Calculated properties

Task: estimate the r2SCAN + spin-orbit coupling result for Cu2MoO4 in Fd-3m (remark: The undoped crystal's own electrons and holes change the coefficient by 10 μV/K or more up to 10¹⁸ per cm³ at 600 K and up to 10²⁰ at 900 K, and the second set's often at heavier doping and lower temperature too. Those values, of which some even have their sign reversed, hang on the gap, and on giving electrons and holes the same relaxation time. r2SCAN usually makes a gap too narrow. HSE06 gives these bands a gap of 1.94 eV).
Answer: undoped electrical conductivity over relaxation time at 600 K 0.0012 ×10¹⁸ per Ω m s and undoped electrical conductivity over relaxation time at 900 K 0.055 ×10¹⁸ per Ω m s

Experimentally, MnCO3 (calcite, R-3c) has an ordered moment of 5 μB (for Mn).
Task: estimate the r2SCAN+U result for MnCO3 in Pnma.
Answer: largest magnetic moment from the spin density integrated over an atomic sphere 4.29 μ_B, mean spin-splitting energy over the uppermost 1 eV of the occupied bands 0.041 eV, average spin splitting in the lowest 1 eV of unoccupied states 0.019 eV and energy of the most stable non-altermagnetic spin configuration with respect to the most stable altermagnetic one 2.8 meV per magnetic atom

Task: estimate the r2SCAN+U result for FeCrIrO6 in P-31c.
Answer: elastic tensor component C11 311 GPa, elastic tensor component C12 148 GPa, elastic tensor component C13 141 GPa, elastic tensor component C33 238 GPa, elastic tensor component C44 107 GPa and elastic tensor component C15 -24.5 GPa

Q: What does DFT-r2SCAN give for LiTbP4O12 in C2/c?
A: The static k value is 6.2.

Task: estimate the r2SCAN+rVV10 result for Ge6Te44S50 glass (at.%) (remark: a learned potential made the glass; its conductivities tend to be high).
Answer: Cahill-Pohl minimum thermal conductivity at 300 K 0.26 W/m·K, high-temperature limit of the Cahill-Pohl minimum thermal conductivity 0.27 W/m·K, longitudinal sound velocity 2.27 km/s and shear wave speed 1.21 km/s

Q: What does r2SCAN + spin-orbit coupling give for conduction electrons in Cs3PdH5 in P4/mbm?
A: The Seebeck coefficient (1e+18 cm⁻³ doping, 600 K) is -655 uV/K, the Seebeck coefficient (1e+19 cm⁻³ doping, 600 K) is -457 uV/K, the Seebeck coefficient (1e+20 cm⁻³ doping, 600 K) is -265 uV/K and the Seebeck coefficient (1e+21 cm⁻³ doping, 600 K) is -108 uV/K.

Task: estimate the DFT-r2SCAN result for BaPd3O4 in Pm-3n.
Answer: K/μ 2.22, P-wave velocity VP 5.60 km/s, vt 2.97 km/s, average sound velocity 3.32 km/s, θ_Debye 417 K and minimum lattice thermal conductivity κ_min 1.1 W/m·K

Task: estimate the DFT-r2SCAN result for Na4GaIr3S8 in R-3m.
Answer: distance to the convex hull 23 meV/atom, crystal binding energy relative to isolated atoms 4.17 eV atom⁻¹, ρ 5.75 g/cm3 and SOC-corrected formation energy -0.911 eV atom⁻¹

Task: estimate the DFT-r2SCAN result for quaternary Heusler MnCoNiSn.
Answer: fractional change in magnetic moment per fractional change in volume 0.32 and modulus of hydrostatic compression 154 GPa

Q: What does r2SCAN+D3 give for amorphous As27Ge18Se28.1Te26.9 (remark: a learned potential made the glass)?
A: The energy of formation is -0.00747 eV atom⁻¹.

Q: What does DFT-r2SCAN give for Ti2RhNi8 in C2/m?
A: The mean atomic volume is 11.5 Å^3/atom.

Task: estimate the DFT-HSE06 result for a niobium atom occupying an aluminum site in O62.5Al25Si12.5 glass (remark: this method missed its lab check; a learned potential made the glass; HSE06 spreads holes too much in silica; only 3 of 6 sites gave a value; often inside a band).
Answer: 1σ site-to-site variation in the vertical trap level above EV, charge state change 0 to -1 0.20 eV